Computed values

[GGA-PBE] Cu2Y (space group Imma): magnetic moment = 0.00 μB/formula unit
[r²SCAN] BPbY3 (space group Pm-3m): magnetic moment = 0.00 μB/formula unit
[r²SCAN] Al6GeW (space group P312): total spin moment = 0.00 μB/formula unit
[r2SCAN+rVV10] AlCuO6Sn2 (space group Pc): magnetic moment = 0.07 μB per formula unit
[r2SCAN+U+rVV10] MoO6W (space group P21/m): net moment = 0.00 μB/formula unit
[HSE] CRu3Zr (space group Pm-3m): total spin moment = 0.00 μB/formula unit
[PBEsol+U] MnNaO5P (space group P-1): total spin moment = 0.00 μB per formula unit
[LAK] Co4FeNi (space group P3m1) (remark: another spin order may be lower): magnetic moment = 10.80 μB per formula unit
[r²SCAN] CaTeO3 (space group Pnma): total spin moment = 0.00 μB/formula unit
[r2SCAN+U] Ba2FeOsO6 (space group Fm-3m): total spin moment per formula unit = 0.00 μB
[GGA-PBEsol] Sm2O2S (space group P-3m1) (remark: other calculations of this phase find no net moment): net magnetic moment = 10.0 μB per formula unit
[HSE] Cd7Hg8O16Y (space group C2/m): magnetic moment = 0.00 μB/formula unit
[r2SCAN+rVV10] KNi4Se4 (space group Cmmm) (remark: the magnetic order is undecided): magnetic moment = 0.00 μB/formula unit
[r2SCAN+rVV10] Ag8Au (space group I4/mmm): net moment = 0.00 μB/formula unit
[r2SCAN+rVV10] LiVMoO6 (space group Cm): total spin moment = 0.00 μB/formula unit
[r2SCAN+U] CoF3Tl (space group Pm-3m): magnetic moment = 0.00 μB per formula unit